First-principles data

compound  space group  method  result
La₂FeSi  R3m, #160  r2SCAN+rVV10  average net Bader charge per La atom 0.90 e; average net Bader charge per Fe atom -0.63 e; average net Bader charge per Si atom -1.17 e
Ba₃Pt₂Ag₃  Cmcm, #63  r2SCAN  average interband ε₂ between 800 and 2500 nm 25